r2SCAN predicts that SnNiBa (P2₁/c) has a states at the Fermi level per eV per atom of its element (Ba 5d) of 0.22, a states at the Fermi level per eV per atom of its element (Ni 3d) of 0.29, a states at the Fermi level per eV per atom of its element (Sn 5s) of 0.015 and a states at the Fermi level per eV per atom of its element (Sn 5p) of 0.34.
r2SCAN gives ZnCu₂O₃ (Pmmn) a mean phonon frequency (Cu) of 212 cm-1, a mean phonon frequency (Zn) of 164 cm-1 and a mean phonon frequency (O) of 407 cm-1.
r2SCAN gives YPdZnGe2 (I-4m2) an interband ε2 (3 eV) of 14 and an interband ε2 (5 eV) of 9.6.
r2SCAN with spin–orbit coupling gives GaCo₂Mg₃ (Fd-3m) a spin magnetisation of 0.14 T.
r2SCAN predicts that a (0001)-oriented Ga₃Fe₂Mn₄ surface (P-3m1) has an adsorption energy of O by r2SCAN of -0.51 eV.
r2SCAN+rVV10 gives C₃H₇ClN₈ (P-1) a mean electron effective mass of 5.20 m_e.
r2SCAN with HSE06 band edges gives Y on Ta's site in M'-YTaO4 (P2/c) (remark: further charges may be stable) a transition level above valence band (-1/-2) of 1.68 eV and a transition level below conduction band (-1/-2) of 4.00 eV.
r2SCAN with HSE06 band edges gives C on the N site (C_N) in ordered Ga₀.₂₅Al₀.₇₅N (Pm) (Wyckoff site 1a, x = 0.39, y = 0, z = 1.0) a zero phonon line (electron capture at charge 0) of 3.28 eV, a relaxation energy (electron capture at charge 0) of 0.73 eV, a mean phonon energy (electron capture at charge 0) of 78 meV, a lower bound on the Huang Rhys factor (electron capture at charge 0) of 9.4 and an emission peak if radiative (electron capture at charge 0) of 2.54 eV.
r2SCAN+rVV10 with HSE06 band edges predicts that a missing Sr atom (v_Sr) in SrPTe₃ (P2₁/c) (remark: further charges may be stable) has a transition level above valence band (0/-1) of 0.66 eV, a transition level below conduction band (0/-1) of 1.19 eV, a transition level above valence band (-1/-2) of 0.69 eV and a transition level below conduction band (-1/-2) of 1.16 eV.
r2SCAN predicts that CuIrLa₂Ge₄ (Amm2) has a colour CIELAB (L*) of 75, a colour CIELAB (a*) of 1, a colour CIELAB (b*) of 3 and a colour CIELAB (C*) of 4.
r2SCAN+rVV10 predicts that aurivilliusite (Hg₂OI) has a mean Bader charge (Hg) of 0.69 e, a mean Bader charge (O) of -0.96 e and a mean Bader charge (I) of -0.41 e.
r2SCAN+rVV10 with HSE06 band edges predicts that 1L-phosphorene/1L-ZrNCl (remark: this method failed a lab check: barrier for holes) has a hole barrier from the lower sheet into the upper of -2.01 eV.